Simulation summary

Formula; Space group; Case; Method; Remark; Result
tetragonal ScGaAl2N4; P4mm, no. 99; -; PET-MAD-S 1.6 (machine-learned potential); -; "min. optical phonon freq. at Γ (imag. as negative) 151.4 1/cm; average lattice thermal conductivity at 300 K 7.018 W/mK; κph(300 K) perpendicular to the c axis 7.250 W/mK; κph ∥ c at 300 K 6.554 W/mK; isotropic average of the lattice thermal conductivity tensor at 300 K in the absence of isotopic disorder 7.029 W/mK"
rhombohedral FrCr(CO3)2; R-3, no. 148; -; r2SCAN+U; -; "mean Fr Bader volume 41.2 Å3; mean Cr Bader volume 7.8 Å3; mean C Bader volume 3.2 Å3; mean O Bader volume 14.1 Å3"
rhombohedral Mg2PSe; R3m, no. 160; -; r2SCAN; -; "energy above the convex hull 93 meV per atom; E_coh per atom 3.34 eV/atom; volumetric mass density 3.35 g cm⁻³"
orthorhombic SrIrSb2; Immm, no. 71; -; r2SCAN+rVV10; -; "free-carrier plasma frequency 3.25 eV; square root of the mean-square Fermi velocity 5.39 ×10⁵ m/s; ρ·λ 26.7 ×10⁻¹⁶ Ω m²; ħω_p,min 2.36 eV; maximum plasma frequency 4.26 eV; figure of merit ρλ along the optimal transport axis 16.2 ×10⁻¹⁶ Ω m²"
hexagonal Sc3CoIn; P6_3/mmc, no. 194; -2.4% strain along the [1-100] axis, no transverse cell relaxation; r2SCAN-L; -; density of states within about 0.2 eV of the Fermi energy 0.922 states/eV per atom
monoclinic VO(PO4); C2/m, no. 12; -; r2SCAN+rVV10; -; "Vzz(V) -1.37 ×10²¹ V/m²; V-site field-gradient asymmetry parameter 0.35; modulus of the vanadium nuclear quadrupole coupling e²Qq/h 1.72 MHz; highest-frequency V NQR line 0.364 MHz; Vzz(P) 1.41 ×10²¹ V/m²; P-site field-gradient asymmetry parameter 0.81"
orthorhombic Y4N2S3; Pnnm, no. 58; missing N atom; r2SCAN with HSE06 band edges; further charges may be stable; 300 K emission peak width (FWHM) for capture of a VBM hole by the +2 charge state 0.48 eV
orthorhombic ordered Sc0.5In0.5N; Pmmn, no. 59; -; PBEsol; -; bulk modulus K 194 GPa
YAgSi; P-62m; -; PBEsol with the coupling to phonons; -; Sommerfeld coefficient 1.29 mJ/(mol K²)
triclinic C20H13N3S; P-1, no. 2; -; r2SCAN+rVV10; -; "n(S 3p) per atom summed over filled states 3.8; DOS-weighted average of E − E_VBM over occupied S 3p states -3.85 eV"
hexagonal CoPd5Ge3; P-62m, no. 189; double counting: fixed, bands: pbesol, kelvin: 600; PBEsol+DMFT at 600 K with a fixed double counting; -; smaller of the magnetic-ion shares of the valence and conduction band edge states in DMFT, taken as 0 when no gap exists or a wide band sets it 0.00 %
tetragonal CaLaB12; P4/mmm, no. 123; -; r2SCAN; -; "shortest B–B bond length 1.66 Å; Ca–B nearest-neighbor distance 3.04 Å; La–B nearest-neighbor distance 3.05 Å"